Ca3CeNp2N6 in C2/m / HSE06 / calculated electronic band gap: 1.35 eV